Calculated properties

[r2SCAN] MoO6TiV2 [R3] (remark: doubtful): conventional cell volume (hexagonal axes) = 313.0 Å³, number of atoms in the cell = 30
[r2SCAN] Au2O6RuSc [Pn-3]: conventional cell volume (40 atoms) = 460.0 Å³